DFT results

We ran r2SCAN+rVV10 on a KMgF₃(100)/Zn₂SnO₄(001) [spinel (100)] stack and found that its work of separation is 0.822 J/m², its shortest distance across is 2.05 Å and its interface dipole is -0.118 eV.
We ran r2SCAN+rVV10 on a TiAlN₂(001) [rock salt (100)]/HgCdTe₂(001) [zincblende (100)] stack (remark: this method failed a lab check: work of separation) and found that its work of separation is 1.10 J/m².
We ran r2SCAN+rVV10 on Pm-3m RuAl(110) on F-43m VFeSb(110) (remark: this method failed a lab check: work of separation) and found that its work of separation is 4.50 J/m².
We ran r2SCAN+rVV10 on a ScS(100)/Ge(100) stack (remark: this method failed a lab check: work of separation) and found that its work of separation is 1.12 J/m².
When a Cr₂AlC(0001)/WN(0001) stack is calculated with r2SCAN+rVV10, the work of separation is 7.72 J/m², the shortest distance across is 2.66 Å and the contact potential is -0.60 eV.
When matlockite-type LaOCl(001) covered by Ti(0001) is calculated with r2SCAN+rVV10 (remark: this method failed a lab check: a work of adhesion's change between two substrates), the work of separation is 1.03 J/m², the work of adhesion (at most twice the metal's surface energy) is 1.03 J/m² and the contact angle is 125 degrees.
We ran r2SCAN+rVV10 on Pm-3m ThRh3(110) on Fm-3m BaO(100), fit 2 (remark: this method failed a lab check: work of separation) and found that its work of separation is 1.75 J/m².
We ran r2SCAN+rVV10 on a Na₂Se(111)/MoSe₂(0001) stack and found that its work of separation is 0.277 J/m², its shortest distance across is 2.97 Å and its interface dipole is -0.532 eV.